{"compound": "TiNbPd8", "space_group": "P4/m", "method": "MACE-MPA-0 (machine-learned potential)", "unit cell volume [Å³]": 155.2, "number of formula units Z": 1}